Calculations on Au2O3(110) [Fdd2]/PbTiO3(100) [P4mm] with r2SCAN+rVV10 yield a work of separation of 1.89 J/m², a shortest distance across of 1.84 Å and an interface dipole of 0.04 eV.

Calculations on MgO(100) [Fm-3m]/YCuO2(11-20) [P63/mmc] with r2SCAN+rVV10 yield a work of separation of 1.06 J/m², a shortest distance across of 2.26 Å and an interface dipole of 0.323 eV.